Calculated properties

[Boltzmann equation in r2SCAN+rVV10] Hg2CdTe2S in Imm2, temperature: 300 (remark: without scattering by electrons): average κ_lat (r2SCAN+vdW, 300 K) = 0.507 W/m·K, lattice thermal conductivity along the least conductive direction at 300 K (BTE, r2SCAN) = 0.41 W/m·K, anisotropy factor κ_lat(max)/κ_lat(min) at T = 300 K from the BTE with the r2SCAN meta-GGA = 1.55